DFT-r2SCAN run on Sr3MgRh3 in #63 finished: Sr 4d partial density of states at the Fermi level per eV per Sr atom = 0.18, Rh 4d partial density of states at the Fermi level per eV per Rh atom = 0.52
DFT-r2SCAN run on YPt6Sn in P4/mmm finished: Y 4d partial density of states at the Fermi level per eV per Y atom = 0.12, Pt 5d partial density of states at the Fermi level per eV per Pt atom = 0.56, Sn 5s partial density of states at the Fermi level per eV per Sn atom = 0.052, Sn 5p partial density of states at the Fermi level per eV per Sn atom = 0.17
DFT-r2SCAN run on La2Rh4GaSb3 in #115 finished: La 5d partial density of states at the Fermi level per eV per La atom = 0.70, La 4f partial density of states at the Fermi level per eV per La atom = 0.077, Rh 4d partial density of states at the Fermi level per eV per Rh atom = 0.57, Ga 4s partial density of states at the Fermi level per eV per Ga atom = 0.045, Ga 4p partial density of states at the Fermi level per eV per Ga atom = 0.55, Sb 5s partial density of states at the Fermi level per eV per Sb atom = 0.017
r2SCAN+rVV10 run on TlAgSbTe3 in #11 finished: Te 5p partial density of states at the Fermi level per eV per Te atom = 0.60
DFT-r2SCAN run on Y2GaSi2 in #12 finished: Y 4d partial density of states at the Fermi level per eV per Y atom = 0.63, Ga 4s partial density of states at the Fermi level per eV per Ga atom = 0.028, Ga 4p partial density of states at the Fermi level per eV per Ga atom = 0.12, Si 3p partial density of states at the Fermi level per eV per Si atom = 0.15
DFT-r2SCAN run on Ca2NiIr3Si4 in #115 finished: Ca 3d partial density of states at the Fermi level per eV per Ca atom = 0.45, Ni 3d partial density of states at the Fermi level per eV per Ni atom = 0.74, Ir 5d partial density of states at the Fermi level per eV per Ir atom = 0.58, Si 3p partial density of states at the Fermi level per eV per Si atom = 0.46
DFT-r2SCAN run on Mg3CrHf2N6 in #12 finished: Cr 3d partial density of states at the Fermi level per eV per Cr atom = 1.31, Hf 5d partial density of states at the Fermi level per eV per Hf atom = 0.042, N 2p partial density of states at the Fermi level per eV per N atom = 0.27
DFT-r2SCAN run on Mg4PdAg3 in #123 finished: Pd 4d partial density of states at the Fermi level per eV per Pd atom = 0.15, Ag 4d partial density of states at the Fermi level per eV per Ag atom = 0.025
DFT-r2SCAN run on BaAgIn2 in R-3m finished: Ba 5d partial density of states at the Fermi level per eV per Ba atom = 0.66, Ag 4d partial density of states at the Fermi level per eV per Ag atom = 0.069, In 5s partial density of states at the Fermi level per eV per In atom = 0.061, In 5p partial density of states at the Fermi level per eV per In atom = 0.73
DFT-r2SCAN run on ScHfRuAl in P4mm finished: Sc 3d partial density of states at the Fermi level per eV per Sc atom = 0.29, Hf 5d partial density of states at the Fermi level per eV per Hf atom = 0.39, Ru 4d partial density of states at the Fermi level per eV per Ru atom = 0.43, Al 3p partial density of states at the Fermi level per eV per Al atom = 0.073
DFT-r2SCAN run on Ba2SrAu3 in #164 finished: Ba 5d partial density of states at the Fermi level per eV per Ba atom = 1.06, Sr 4d partial density of states at the Fermi level per eV per Sr atom = 0.71, Au 5d partial density of states at the Fermi level per eV per Au atom = 0.052
DFT-r2SCAN run on Na6BaHg2 in #123 finished: Ba 5d partial density of states at the Fermi level per eV per Ba atom = 1.23, Hg 5d partial density of states at the Fermi level per eV per Hg atom = 0.010
DFT-r2SCAN run on HoNiGe in #62 finished: Ho 5d partial density of states at the Fermi level per eV per Ho atom = 0.48, Ni 3d partial density of states at the Fermi level per eV per Ni atom = 0.61, Ge 4s partial density of states at the Fermi level per eV per Ge atom = 0.019, Ge 4p partial density of states at the Fermi level per eV per Ge atom = 0.41
DFT-r2SCAN run on Zr5Si2As2 in #64 finished: Zr 4d partial density of states at the Fermi level per eV per Zr atom = 0.47, Si 3p partial density of states at the Fermi level per eV per Si atom = 0.063, As 4s partial density of states at the Fermi level per eV per As atom = 0.004, As 4p partial density of states at the Fermi level per eV per As atom = 0.062
r2SCAN+rVV10 run on CaLaN in P3m1 finished: Ca 3d partial density of states at the Fermi level per eV per Ca atom = 0.42, La 5d partial density of states at the Fermi level per eV per La atom = 0.98, La 4f partial density of states at the Fermi level per eV per La atom = 0.18, N 2p partial density of states at the Fermi level per eV per N atom = 0.12
DFT-r2SCAN run on Y2InAl in #38 finished: Y 4d partial density of states at the Fermi level per eV per Y atom = 0.88, In 5s partial density of states at the Fermi level per eV per In atom = 0.008, In 5p partial density of states at the Fermi level per eV per In atom = 0.31, Al 3p partial density of states at the Fermi level per eV per Al atom = 0.31
DFT-r2SCAN run on Zn2In2Ga in P4/mbm finished: Zn 3d partial density of states at the Fermi level per eV per Zn atom = 0.011, In 5s partial density of states at the Fermi level per eV per In atom = 0.15, In 5p partial density of states at the Fermi level per eV per In atom = 0.35, Ga 4s partial density of states at the Fermi level per eV per Ga atom = 0.13, Ga 4p partial density of states at the Fermi level per eV per Ga atom = 0.37
DFT-r2SCAN run on NdNi5Sn in #194 finished: Nd 5d partial density of states at the Fermi level per eV per Nd atom = 0.30, Ni 3d partial density of states at the Fermi level per eV per Ni atom = 0.67, Sn 5s partial density of states at the Fermi level per eV per Sn atom = 0.059, Sn 5p partial density of states at the Fermi level per eV per Sn atom = 0.38
DFT-r2SCAN run on Lu4Ir7Ge6 in #229 finished: Lu 5d partial density of states at the Fermi level per eV per Lu atom = 0.32, Lu 4f partial density of states at the Fermi level per eV per Lu atom = 0.001, Ir 5d partial density of states at the Fermi level per eV per Ir atom = 0.36, Ge 4s partial density of states at the Fermi level per eV per Ge atom = 0.007, Ge 4p partial density of states at the Fermi level per eV per Ge atom = 0.11
DFT-r2SCAN run on NiSbP in #198 finished: Ni 3d partial density of states at the Fermi level per eV per Ni atom = 0.20, Sb 5s partial density of states at the Fermi level per eV per Sb atom = 0.020, Sb 5p partial density of states at the Fermi level per eV per Sb atom = 0.21, P 3p partial density of states at the Fermi level per eV per P atom = 0.23
DFT-r2SCAN run on Sc5Rh6Au in #71 finished: Sc 3d partial density of states at the Fermi level per eV per Sc atom = 0.27, Rh 4d partial density of states at the Fermi level per eV per Rh atom = 0.22, Au 5d partial density of states at the Fermi level per eV per Au atom = 0.087
DFT-r2SCAN run on TiFePt3 in #15 finished: Ti 3d partial density of states at the Fermi level per eV per Ti atom = 0.90, Fe 3d partial density of states at the Fermi level per eV per Fe atom = 0.86, Pt 5d partial density of states at the Fermi level per eV per Pt atom = 0.34
DFT-r2SCAN run on Mg2Ir3Ga2 in #166 finished: Ir 5d partial density of states at the Fermi level per eV per Ir atom = 0.56, Ga 4s partial density of states at the Fermi level per eV per Ga atom = 0.047, Ga 4p partial density of states at the Fermi level per eV per Ga atom = 0.29
DFT-r2SCAN run on Pd8GaAl2 in #71 finished: Pd 4d partial density of states at the Fermi level per eV per Pd atom = 0.22, Ga 4s partial density of states at the Fermi level per eV per Ga atom = 0.11, Ga 4p partial density of states at the Fermi level per eV per Ga atom = 0.23, Al 3p partial density of states at the Fermi level per eV per Al atom = 0.28